[LDA] scacchite (MnCl2) [R-3m] (remark: not the ground state): unit cell volume (hexagonal axes) = 186.4 Å³, number of atoms in the cell = 9, volume per atom = 20.72 Å³
[r2SCAN] Ta2Cr3Ru [No. 166]: unit cell volume (hexagonal axes, 18 atoms) = 252.5 Å³